- NbV4Fe5 (P4/mmm): r2SCAN meta-GGA (remark: doubtful) magnetic moment 4.79 μB/formula unit
- inverse spinel NiGa2O4 (Imma): mTASK (remark: other calculations of this phase find no net moment) magnetic moment 2.00 μB/formula unit
- La2FeSnO6 (R-3): r2SCAN meta-GGA (remark: not the ground state) magnetic moment 4.0 μB/formula unit
- LiCoO2 (P4/mmm): r2SCAN meta-GGA (remark: another spin order may be lower) magnetic moment 3.11 μB/formula unit
- NpNi2Ge2 (I4/mmm): PBEsol+SOC (remark: not the ground state) magnetic moment 3.22 μB/formula unit
- CoInIrS4 (Imma): r2SCAN+rVV10 magnetic moment 0.00 μB/formula unit
- Cu2Zn3O5 (R3m): DFT (PBE) magnetic moment 0.10 μB/formula unit
- NiNb2O6 (Pbcn): MS2 (remark: in its own antiferromagnetic order) magnetic moment 0.00 μB/formula unit